We ran r²SCAN+rVV10 on As2La [P21/c] and found that its heat capacity at 50 K and constant volume is 27.3 J/(mol K), its heat capacity at 100 K and constant volume is 54.0 J/(mol K), its heat capacity at 200 K and constant volume is 68.4 J/(mol K), its heat capacity at 298 K and constant volume is 71.7 J/(mol K), its heat capacity at 600 K and constant volume is 74.1 J/(mol K) and its heat capacity at 1000 K and constant volume is 74.7 J/(mol K).